Within r2SCAN + SOC, Al2HgTe4 (No. 82) is found to have a valence-band split-off energy of 0.80 eV, a valence-band spin splitting Δ_v of 0.00 meV, a SOC-induced conduction-band spin splitting of 0.00 meV and a spin-splitting coefficient α for conduction electrons of 0.12 eV Å. Within r2SCAN and r2SCAN+rVV10, Mg2SrAs2 (No. 164) is found to have an ε_∞ of 7.44, an ionic dielectric constant of 5.54, a refractive index of 2.73, a double refraction of 0.026, an electronic zero-frequency reflectivity R(0) of 0.215 and an α_el of 20.2 Å³ per formula unit. Within r2SCAN+rVV10, AlScPdTe5 (No. 12) (NSP calculation) is found to have a crystallographic density D_x of 5.83 g/cm³, a cohesive energy of 3.85 eV/atom and a DOS at E_F of 0.171 per eV per atom. Within r2SCAN+U, Tl2Co3ScF12 (C2/m) is found to have a charge-current spin polarization P_j of -43 %.